TiW2O8 [P-3m1] by rVV10 → computed band gap 2.4 eV
KNaCdSiS2Se2 [P1] by PBEsol → volume 24 Å³ per atom
MoS2/HfSeS bilayer by r2SCAN+rVV10 → binding energy 15.59 meV/Å², spacing 3.384 Å, interface dipole -0.002 eV
Zr2NiP2 [P63/mmc] by r²SCAN → net moment 0.0 μB per atom